Simulation summary

According to HSE06 hybrid DFT, rock-salt strontium telluride [Fm-3m, #225] has a ΔE_f of -1.96 eV atom⁻¹.
At the HSE06 hybrid DFT level, orthorhombic Ti2AgGdO6 [Pmn21, #31] shows a computed E_gap of 2.98 eV.
At the HSE06 hybrid DFT level, monoclinic FeBiTl2O6 [C2/c, #15] shows a maximum absolute site-projected moment within Fe spheres of 4.03 Bohr magnetons.
At the r2SCAN+rVV10 level, melt-quenched amorphous IGTO (In:Ga:Sn = 57:33:10) (remark: a learned potential made the glass; this method failed its lab check; its conductivities tend to be low) shows an Allen–Feldman thermal conductivity κ_AF at T = 600 K of 0.903 W/(m·K).
At the r2SCAN meta-GGA level, Y2Sc3Si4 [P21/c] shows an average interband contribution to Im(ε) in the 800–2500 nm range of 22.
At the r2SCAN+U+rVV10 level, RbNiRhCl6 [P312] shows a convex hull distance ΔE_hull of 37 meV/atom and a theoretical density of 3.19 g/cm3.
According to r2SCAN+rVV10, rhombohedral UOSeI [R3m, #160] has a computed E_g^SOC of 0.00 eV.
According to HSE06 hybrid DFT, tetragonal lanthanum tantalate (LaTaO4) [I41/a, #88] has a computed minimum direct energy gap of 6.382 eV.
According to r2SCAN meta-GGA, CePd6O8 [Immm] has a κ_L along the highest-κ direction at 300 K (r2SCAN, BTE) of 24.76 W/(m·K) and a r2SCAN gain in phonon thermal conductivity at 300 K with all elements monoisotopic of 4.3 %.
At the HSE06 with spin–orbit coupling level, conduction electrons in triclinic NaSn(C2O4)F·H2O [P-1, #2] shows an absolute Seebeck coefficient S(T = 600 K) at doping level N = 1e+18 cm⁻³ of -757 μV K⁻¹, an absolute Seebeck coefficient S(T = 600 K) at doping level N = 1e+19 cm⁻³ of -559 μV K⁻¹, an absolute Seebeck coefficient S(T = 600 K) at doping level N = 1e+20 cm⁻³ of -360 μV K⁻¹ and an absolute Seebeck coefficient S(T = 600 K) at doping level N = 1e+21 cm⁻³ of -158 μV K⁻¹.
According to r2SCAN+rVV10, orthorhombic Nb3SiTe6 [Pnma, #62] has an exfoliation energy per unit area of 23.0 meV/Å², a per-atom exfoliation energy of 85 meV/atom, a Φ_monolayer of 4.97 eV and a net moment μ_net of the free-standing layer of 1 μB per formula unit.
At the r2SCAN+rVV10 level, monoclinic ThBaK2S4 [P2/m, #10] shows a CBM effective mass of 0.80 m_e.
According to r2SCAN meta-GGA, tetragonal AlPt2CeSi [P4/nmm, #129] has a ρλ product along the least favorable axis of 28.7 ×10⁻¹⁶ Ω m².
At the PET-OMat-S (machine-learned potential) level, TaRuAs [F-43m] shows a longitudinal sound velocity v_l (polycrystalline) of 4.670 km s⁻¹, a transverse sound velocity v_t of the polycrystalline aggregate of 2.087 km s⁻¹ and a Debye temperature from elastic wave velocities of 268.5 K.
At the r2SCAN meta-GGA level, SrPdN [P42/mmc] shows a computed E_gap of 0.00 eV.
At the r2SCAN+U level, triclinic V4O5F7 [P1, #1] shows a m_e* along [110] of 0.81 m_e.
According to r2SCAN meta-GGA, orthorhombic In3Pd2Mg [Cmcm, #63] (remark: metallic, and in good metals electrons carry most of the heat) has a K/G of 1.82, a longitudinal acoustic velocity of 4.02 km s⁻¹, a shear wave velocity of 2.26 km s⁻¹, an average speed of sound of 2.52 km s⁻¹, a Debye temperature θ_D of 273 K and a minimum lattice contribution to the thermal conductivity of 0.63 W/(m·K).
According to r2SCAN+SOC, Cd4SnTe5 [R-3m] has a N(E) within ~0.2 eV of E_F of 0.149 states/eV per atom.
According to r2SCAN meta-GGA, rhombohedral yttrium oxyfluoride [R-3m, #166] has a modulus of rigidity (G) of 70 GPa and a tensile modulus of 180 GPa.
According to DFT (PBEsol), cubic InIrRuHf [F-43m, #216] has a V/N of 16.4 Å³/atom.
According to r2SCAN+U shifted to the HSE06 gap, trigonal FeEuTeO6 [P-31c, #163] has a computed offset of the absorption onset above the band gap of 0.03 eV, a lowest photon energy with direct absorption coefficient α_dir ≥ 10 μm⁻¹ of 2.56 eV, an α_direct at λ = 589 nm of 0.00 per μm and an ideal PCE at 0.5 μm absorber thickness (direct transitions only) of 12.5 %.
At the r2SCAN meta-GGA level, RhIr(BO3)2 [R-3] shows a computed minimum direct band gap with spin-orbit coupling of 1.60 eV.
At the r2SCAN+U level, orthorhombic VTiO4 [Pmn21, #31] shows a m_h* along a of 1.8 m_e, a hole effective mass along c of 4.2 m_e and a hole effective mass along the b axis of 33 m_e.
According to r2SCAN+rVV10, monoclinic VNaTe2 [C2/m, #12] has a Fermi-level DOS including spin-orbit effects of 0.23 per eV per atom.